Computed values

| formula | symmetry | case | method | remark | result |
|---|---|---|---|---|---|
| Cs2SnWN4 | #82 | (101) surface plane | r2SCAN+rVV10 | may be polar | surface energy per unit area 1.02 J/m2 |
| Ca2RhIn8 | #123 | - | r²SCAN | - | atomic volume 24.1 Å³/atom |
| Sm3GaO6 | #36 | - | r²SCAN | - | rms vibrational amplitude of Sm in the a direction at 298 K 0.066 Å; rms displacement of Sm along the b axis at 298 K 0.067 Å; root mean square atomic displacement (Sm, ∥ c, 298 K) 0.065 Å; rms vibrational amplitude of Ga in the a direction at 298 K 0.075 Å; rms displacement of Ga along the b axis at 298 K 0.068 Å; root mean square atomic displacement (Ga, ∥ c, 298 K) 0.060 Å |
| TmCuSn | #194 | - | r²SCAN | - | DOS at the Fermi level 0.29 per eV per atom |
| Rb3LaAc2O6 | #12 | - | HSE | - | theoretical E_g 4.51 eV |
| orthorhombic MgSiN2 | Pna21 | - | HSE | - | magnetic moment per atom 0.00 μB per atom |
| δ-Sb2Te | - | - | r2SCAN+rVV10 | - | atomic volume 31.8 Å³/atom |
| Y8P3Te3Se | #166 | - | r2SCAN+rVV10 | - | CIE 1976 lightness 58; a* value 3; CIELAB yellow-blue coordinate b* -2; chroma (C*_ab) 4 |
| Sc5Rh4Ag | #123 | - | r²SCAN | metallic, and in good metals electrons carry most of the heat | B/G ratio 2.36; v_l 5.32 km/s; speed of sound (transverse waves) 2.77 km/s; Debye sound velocity v_D 3.10 km/s; T_D 357 K; minimal lattice thermal conductivity (k_min) 0.91 W/(m K) |
| MgZn2SeTe2 | #44 | - | GGA-PBEsol | - | ε_s 9.9 |
| Ca8AsP3I4 | #166 | I antisite on the As site (I_As), in the growth that favours it most | r2SCAN+rVV10 with HSE06 band edges | further charges may be stable | defect formation energy ΔH_D,q (q = +2, E_F = E_V) -2.77 eV; defect formation energy ΔH_D,q (q = +1, E_F = E_V) -0.68 eV |
| α-pentalithium aluminate | - | interstitial H atom (H_i) | DD-RSH-CAM | - | ε(−/+) − E_v 5.99 eV; E_c − ε(−/+) 3.13 eV |
| Sr2Au7Zn | #115 | - | r²SCAN | - | average Bader volume per Sr atom 18.6 Å³; average Bader volume per Au atom 24.3 Å³; average Bader volume per Zn atom 15.3 Å³ |
| Sr2Ag3InGe4 | #115 | - | r²SCAN | - | ω_p 3.96 eV; RMS Fermi velocity 7.06 ×10⁵ m/s; resistivity–mean free path product (ρλ) 24.0 ×10⁻¹⁶ Ω m²; minimum unscreened plasma frequency 1.99 eV; Drude plasma energy (maximum over directions) 4.64 eV; best-axis ρλ 18.2 ×10⁻¹⁶ Ω m² |
| Ta2Co3Cu | R-3m | +2.25% shear strain between [0001] and [1-100] | CHGNet 0.3.0 (machine-learned potential) | - | lowest optical-branch frequency at the BZ center (negative for an imaginary mode) -86.32 cm-1 |
| Pr3Pd2Ge3 | #63 | no spin | r²SCAN | 4f levels left out | theoretical E_g 0.00 eV |
| Li4Y3AsS8 | #166 | - | r²SCAN | - | hull distance 39 meV per atom; energy of cohesion 4.55 eV atom⁻¹; density 3.28 g cm⁻³ |
| Cs3Ba2US6 | #12 | - | HSE | - | theoretical E_g 2.75 eV |
| AgPd2F11 | #72 | - | r2SCAN+rVV10 shifted to the HSE06 gap | - | photon energy at which the direct absorption coefficient reaches 10 μm⁻¹ 1.08 eV; theoretical maximum power conversion efficiency of a 0.5 μm thick solar cell from direct absorption 29.1 % |
| clausthalite (lead(II) selenide) | - | vanadium dopant on a Pb site, 1 in 16 | r²SCAN | - | net spin magnetisation per cell 3 μ_B; maximum local spin moment 2.732 μ_B |
| Ga5AlN4Sb2 | #25 | - | HSE | - | lowest optical-branch frequency at the BZ center (negative for an imaginary mode) -352.4 cm-1 |
| BaRhBiSb | #63 | - | r2SCAN+rVV10 | - | mean imaginary part of the interband dielectric function from 800 to 2500 nm 25 |
| Sc2RuCu2 | #139 | - | r²SCAN | - | Sc 3d electron count per atom (filled states) 1.9; normalized first moment of the occupied Sc 3d projected density of states about E_F -2.04 eV; Ru 4d electron count per atom (filled states) 7.6; normalized first moment of the occupied Ru 4d projected density of states about E_F -2.02 eV; Cu 3d electron count per atom (filled states) 9.7; normalized first moment of the occupied Cu 3d projected density of states about E_F -3.10 eV |
| calcium fluoride (111) [Fm-3m]/RbHoS2(0001) [R-3m] | - | - | r2SCAN+rVV10 | - | work of interfacial separation 0.214 J/m2; shortest distance across the interface 3.07 Å; interface dipole potential step ΔV 0.644 eV |
| La6IrPt3 | #14 | - | r²SCAN | - | mean Bader effective charge Q_B of La 1.32 e; mean Bader effective charge Q_B of Ir -2.05 e; mean Bader effective charge Q_B of Pt -1.96 e |
| Ba3ZnIn | #63 | - | r2SCAN+rVV10 | - | atomic volume 41.2 Å³/atom |
| Ba2EuReO6 | I4/m | - | r²SCAN | - | μ_Eu 6.30 μ_B; μ_Re 0.69 μ_B |
| Ca6P3F | Cmc21 | - | r2SCAN+rVV10 | - | atomic volume 25.8 Å³/atom |
| Mg4Ir7As6 | #229 | - | r²SCAN | - | Δ_SC 0.38 meV; relative spread of the superconducting gap 21 %; superconducting London penetration depth 94 nm; coherence length 120 nm; phonon-enhanced Sommerfeld coefficient 23 mJ/(K² mol of formula units); density of states at the Fermi level for both spins 0.35 per eV per atom |
| MoGeSi | #129 | - | r²SCAN | - | mean Bader effective charge Q_B of Mo 0.37 e; mean Bader effective charge Q_B of Ge -0.25 e; mean Bader effective charge Q_B of Si -0.12 e |
| Na3NiOs2O9 | #164 | - | r2SCAN+U | - | magnitude of the Ni spin magnetic moment with spin-orbit coupling 1.73 μ_B; magnitude of the Os spin magnetic moment with spin-orbit coupling 0.22 μ_B |
| C6H26As2Mn3N8S6 | #2 | - | r2SCAN+rVV10 | - | B/G ratio 2.01; v_l 4.07 km/s; speed of sound (transverse waves) 2.23 km/s; Debye sound velocity v_D 2.48 km/s; T_D 337 K; minimal lattice thermal conductivity (k_min) 0.99 W/(m K) |